Calculated properties

compound & symmetry & system & method & remark & result \\
\hline
AgGa(SeO4)2 & C2/m & - & r2SCAN & - & mean phonon frequency (Ag) 71 cm-1; mean phonon frequency (Ga) 220 cm-1; mean phonon frequency (Se) 338 cm-1; mean phonon frequency (O) 452 cm-1 \\
C6H6Br2Cl2CuN4 & C2/c & - & r²SCAN+rVV10 & - & field gradient Vzz (Cu) -7.37 ×10²¹ V/m²; field gradient's asymmetry (Cu) 0.38; quadrupole coupling size (Cu) 39.2 MHz; highest NQR line (Cu) 20.1 MHz; field gradient Vzz (Br) 25.8 ×10²¹ V/m²; field gradient's asymmetry (Br) 0.43 \\
CsLiZn2Al2Te6 & C2221 & - & HSE06+D3 & - & volume 29.9 Å³ per atom \\
LaY4Al2 & R-3m & - & r2SCAN & - & mean Bader charge (La) 0.96 e; mean Bader charge (Y) 0.78 e; mean Bader charge (Al) -2.04 e \\
BaCaPdAg & R3m & - & r2SCAN & - & volume 30.0 Å³ per atom \\
Ti2NAs & P63/mmc & - & LDA & - & volume 12.3 Å³ per atom \\
full-Heusler LiRhGa2 & - & - & r2SCAN & - & interband ε2 (3 eV) 13; interband ε2 (5 eV) 5.4 \\
Ti2Pt2InAl & P-6m2 & - & r2SCAN & - & bulk modulus 159 GPa \\
TiCoNiGe & I-4m2 & - & r2SCAN & - & elastic constant (C11) 265 GPa; elastic constant (C12) 129 GPa; elastic constant (C13) 161 GPa; elastic constant (C33) 237 GPa; elastic constant (C44) 105 GPa; elastic constant (C66) 93.4 GPa \\
spinel ZnSc2S4 & - & Sc vacancy defect & r²SCAN with HSE06 band edges & further charges may be stable & transition level above valence band (+3/+1) 0.21 eV; transition level below conduction band (+3/+1) 1.36 eV; transition level above valence band (+1/-3) 0.98 eV; transition level below conduction band (+1/-3) 0.59 eV \\
K2MgCl4 & I4/mmm & - & r²SCAN+rVV10 & - & net moment 0.00 μB per atom \\
cubic ZnTe(110)/orthorhombic LaLuO3(001) junction & - & - & r²SCAN+rVV10 with HSE06 band edges & - & valence offset (film less substrate) 2.07 eV; conduction offset (film less substrate) -2.45 eV \\
RuP4 & C2/c & - & r²SCAN shifted to the HSE06 gap & - & computed onset above band gap 0.26 eV; onset of direct absorption at 10 per μm 2.01 eV; direct absorption at 589 nm 14 per μm; efficiency of an ideal solar cell 0.5 μm thick by direct absorption 23.1 % \\
TiVMo2O6 & R3 & - & r²SCAN+U & - & shear modulus 75.4 GPa; Young's modulus 200 GPa; Poisson ratio 0.33; density 5.69 g/cm³; hydrostatic bulk modulus 194 GPa; universal anisotropy index 0.43 \\
Fe2P2O7 & P-1 & (001) facet, 2 O termination above Fe & r²SCAN+U & - & surface energy 0.44 J/m² \\
MnRhZn6 & P-6m2 & - & r2SCAN & - & states at the Fermi level 0.30 per eV per atom \\
C6H6O4 & P21/m & (001) facet, H termination above H, C and 2 H, from the bulk band edges & r²SCAN+rVV10 & - & surface ionization energy 6.86 eV \\
CsRb2Mn3Cl9 & R-3m & - & r²SCAN+U+rVV10 & - & Neel temperature 67 K; mean field temperature 130 K; Curie Weiss temperature -139 K; magnon bandwidth 14 meV; fastest magnon speed 5.8 km/s; slowest magnon speed 3.5 km/s \\
LaSe2 & P21/c & Se vacancy defect, site 4e at 0.5 0.68 0.38, in the growth that favours it most & r²SCAN+rVV10 with HSE06 band edges & further charges may be stable & formation energy with Fermi level in mid gap -0.09 eV \\
ScTaNb & P3m1 & - & LDA & doubtful: it includes the strain energy of another functional's geometry & energy of formation 0.14 eV per atom \\
CaNi2Sb2 & C2/m & - & r2SCAN & - & unscreened plasma energy of free electrons 4.55 eV; least unscreened plasma energy over polarisations 4.22 eV; lowest plasmon 14.97 eV; plasmonic quality −ε1/ε2 at 633 nm 0.22; sunlight absorbed by an opaque piece 48 %; daylight through a 10 nm film 42 % \\
LaY7O12 & I212121 & - & r²SCAN + SOC & - & valence spin splitting 23 meV; valence spin splitting coefficient α 0.12 eV Å; conduction spin splitting 0.00 meV \\
Sc4SbTeSeS & P2/m & - & HSE06 & - & computed band gap 0.00 eV \\
SrAg(SO4)2 & P-1 & - & r2SCAN & - & gap slope with pressure -7.2 meV/GPa; computed gap slope with log volume 0.38 eV; computed least direct gap slope with log volume 0.17 eV; log moment slope with log volume -0.02; hydrostatic bulk modulus 52.5 GPa \\